Calculated properties

cubic CdSe(110) on a tetragonal AlInAs₂(100) [zincblende (110)] substrate
functional: HSE06
remark: not checked against measurements
hole barrier from the film into the substrate: -0.85 eV
electron barrier from the substrate into the film: -0.87 eV

Mn3Al2Si3O12 (space group Ia-3d)
functional: r2SCAN+U
calculated minimum vertical gap between the valence and conduction bands: 4.45 eV

monoclinic BaO₃Ti (space group P2₁/m)
functional: r²SCAN
K0: 56 GPa
expt.: BaO3Ti (tetragonal, P4mm): bulk modulus = 177 GPa (293 K, polycrystal average from single-crystal data)

rhombohedral CaIn₂O₆Sn (space group R3)
functional: PBEsol
enthalpy of formation: -1.97 eV/atom

a-Ge₄₆Se₃₁Ga₁₂As₁₁
functional: r2SCAN+rVV10
remark: a learned potential made the glass
material density: 5.02 g cm⁻³

tetragonal In₃Pd₄Y (space group P4/mmm)
functional: r²SCAN
C11: 185 GPa
C12: 73.4 GPa
C13: 107 GPa
C33: 147 GPa
C44: 48.4 GPa
C66: 25.3 GPa

crystalline TiAlN2 on amorphous Al2O3
functional: r2SCAN with HSE06 band edges
remark: a learned potential made the glass; doubtful
Schottky barrier to the valence band: 5.285 eV

Zr5Ni4Al (space group P4/m)
functional: r²SCAN
a-axis resistivity at 300 K: 110 μΩ cm
ρ (I ∥ c) at 300 K: 50 μΩ cm

orthorhombic Ba₃GeO (space group Pnma)
functional: HSE06 + spin-orbit coupling
intrinsic carrier concentration ni at T = 300 K: 2.1e+14 per cm³
intrinsic carrier concentration ni at T = 600 K: 1.9e+17 per cm³
intrinsic carrier concentration ni at T = 900 K: 2.8e+18 per cm³

tetragonal NTaW₃ (space group P4/nmm)
functional: r²SCAN
K0: 330 GPa

cubic ZrRu(100)/tetragonal Zr₃GeO₈(001)
functional: r2SCAN+rVV10
minimum distance across the interface d_min: 2.16 Å
interface dipole potential step ΔV: 0.487 eV

monoclinic BaTe₄Ti₂ (space group C2/m), (100) slab
functional: r²SCAN
E_vac − EF: 1.56 eV

triclinic O₇Rb₂Sn₄ (space group P1̄), 119Sn nuclear gamma resonance (NGR) spectrum
functional: r²SCAN
mean isomer shift δ with respect to CaSnO₃ or SnO₂: 1.44 mm/s

SrCu2O3 (space group Pmmn), -1.5% uniaxial strain along [001]
functional: PBEsol
calculated energy gap: 0.00 eV

cubic Ba₂NiO₆Sb (space group Fm3̄m)
functional: HSE06
largest magnitude of the magnetisation integrated over one Ni-centred atomic sphere: 1.44 μB

triclinic H₁₁HfO₁₂Y₃ (space group P1)
functional: HSE06
calculated energy gap: 5.19 eV

Tl2SBr3Cl3 (space group Fmm2)
functional: LAK
remark: doubtful: the cell and its end members may not have kept one structure
Tl₂SCl₆–Tl₂SBr₆ mixing energy (Fm3̄m endmembers as reference): 4.242 meV per atom

orthorhombic NiTa₂ (space group Fmmm)
functional: r²SCAN
interband ε2 at 0.5 eV: 62
interband ε2 at 0.75 eV: 56
interband ε2 at 1 eV: 44
interband ε2 at 1.25 eV: 41
interband ε2 at 1.5 eV: 38
interband ε2 at 2 eV: 23

cubic AuBaBiCa (space group F4̄3m)
functional: r2SCAN and r2SCAN+rVV10
remark: signs depend on the cell's orientation
41 component of the linear electro-optic tensor r: 1.86 pm/V

trigonal BaO₈P₂Sn (space group P3̄)
functional: r²SCAN
high-frequency dielectric constant: 2.86
ionic part of the relative permittivity: 6.97
refraction index: 1.69
optical anisotropy Δn: 0.020
below-gap reflectance: 0.066
electronic polarizability: 15.0 Å³ per formula unit

cubic AlCoFeNi (space group F4̄3m), Ir-on-Co substitution (Ir_Co), 1 out of 8
functional: r²SCAN
density of states within about 0.4 eV of the Fermi energy: 0.645 states/eV per atom
near-EF spin polarization: -58.59 %
net spin magnetic moment per cell: 42.28 μB
largest local magnetic moment (spin contribution): 3.199 μB

Ca2AuAl7 (space group P4mm)
functional: r²SCAN
unscreened Drude plasma frequency ħω_p: 4.17 eV
unscreened plasma energy (minimum over polarisation directions): 1.57 eV
first (lowest) plasmon energy: 13.35 eV
fraction of incident sunlight absorbed by an opaque specimen: 39 %
luminous transmittance T_lum for a 10 nm thin film: 14 %
hyperbolic window width: 0.22 eV

rhombohedral Ac₃Rb₄S₈Sc (space group R3̄m)
functional: r2SCAN+rVV10
EFG Vzz (Sc): 0.48 ×10²¹ V/m²
electric field gradient asymmetry η at the scandium nucleus: 0.00
magnitude of e²qQ/h at the Sc site: 2.53 MHz
maximum scandium nuclear quadrupole resonance (NQR) frequency: 0.543 MHz
EFG Vzz (Ac): 21.0 ×10²¹ V/m²
electric field gradient asymmetry η at the actinium nucleus: 0.43

Ta3WRu2 (space group P4/mmm)
functional: r²SCAN
density of states at the Fermi energy including spin-orbit interaction: 0.57 per eV per atom
cohesive energy with SOC: 7.40 eV/atom

Ni3Pt2Cu3 (space group Pmmm)
functional: r²SCAN
C44: 114 GPa
C55: 96.2 GPa
C66: 112 GPa

cubic K₂Pt(110)/cubic ScNiBi(110)
functional: r2SCAN+rVV10
work per unit area to separate the interface into two free surfaces: 1.26 J m⁻²
minimum distance across the interface d_min: 2.48 Å
interface dipole potential step ΔV: -1.99 eV

CsTi2Cl7 (space group P21/m), (001) surface, ending in Cs (out of CsCl3) over 3 Cl (out of CsCl3) and Ti2Cl
functional: r2SCAN+U+rVV10
m_loc of the uppermost Ti sites: 0.79 μB

Zr2RuVN4 (space group P3m1), on the lattice of Zr2NbVN4
functional: MS-B86bl
density of states within about 0.2 eV of the Fermi energy: 0.552 states/eV per atom

amorphous HfO2 on SiGe3
functional: dielectric-dependent PBE0
remark: a learned potential made the glass; this method failed its lab check
calculated insulator band gap: 6.232 eV

monoclinic HO₅STm (space group P2₁/c), at T = 600 K
functional: r²SCAN
phonon frequency below which 50% of the heat is carried: 47 cm^-1
phonon frequency below which 90% of the heat is carried: 193 cm^-1

cubic MgO₆Ra₂Ru (space group Fm3̄m)
functional: r²SCAN
reflectance at a wavelength of 450 nm: 28 %
reflectance at a wavelength of 550 nm: 28 %
reflectance at a wavelength of 633 nm: 28 %
reflectance at a wavelength of 650 nm: 28 %

orthorhombic Hf₂In₃Ir₃Mg₃Zr (space group Imm2)
functional: LDA
remark: doubtful: it includes the strain energy of another functional's geometry
MgZrIrIn–MgHfIrIn mixing energy (F4̄3m endmembers as reference): -0.506 meV per atom